Computed values

| Formula | Symmetry | Method | Work of adhesion to MgO(001) (r2SCAN) [J/m^2] |
|---|---|---|---|
| W7Mo | Im-3m | r²SCAN | 0.52 |